Compound & Symmetry & Case & Functional & CBM effective mass [m_0] \\
\hline
Ag2BaSiO3Se & Cmm2 & (100) plane strained biaxially by +1% & r2SCAN & 0.36 \\
C8H4N2S2 & P2_1/c & - & r2SCAN+rVV10 & 8.10 \\
LiNi(SO4)F & P-1 & - & r2SCAN+U & 30.00 \\
C5H4ClGeNOS & P2_1/c & - & r2SCAN+rVV10 & 6.30 \\
TlNaK2O3 & P2_1/c & - & r2SCAN & 0.45 \\
CoBaNaH6 & F-43m & - & rSCAN & 0.98 \\
KScS2 & R-3m & - & r2SCAN+rVV10, without spin-orbit coupling, over all directions & 0.73 \\
Cs2SI2Br4 & I4/mmm & - & SCAN & 0.29 \\